Simulation summary

| Formula | Symmetry | Method | Remark | Result |
|---|---|---|---|---|
| CoAgCu | No. 156 | DFT (PBEsol) | not the ground state | unit cell volume 38.94 Å³; number of atoms in the cell 3 |
| hexagonal ZnTe | No. 186 | WC | - | unit cell volume 110.9 Å³; number of formula units Z 2 |
| CsKTeSe | P3m1 | DFT (PBEsol) | - | conventional cell volume 167.7 Å³; number of formula units Z 1 |
| body-centered cubic Al | - | DFT (PBE) | - | cell volume V 33.86 Å³; number of atoms in the cell 2; volume per atom 16.93 Å³ |
| In4PN3 | P-43m | GFN1-xTB (tight binding) | - | unit-cell volume 157.1 Å³; number of formula units Z 1 |
| Sr<sub>2</sub>MoWO<sub>8</sub> | No. 82 | DFT-LDA | - | conventional cell volume 333.3 Å³; number of formula units Z 2 |
| Sr2SbO2Te2 | C2/m | r2SCAN+rVV10 | - | unit-cell volume 344.4 Å³; number of atoms in the cell 14; volume per atom 24.60 Å³ |
| K<sub>2</sub>P<sub>2</sub>SO<sub>5</sub> | No. 44 | SevenNet-l3i5 (machine-learned potential) | - | cell volume V 441.7 Å³; number of atoms in the cell 20 |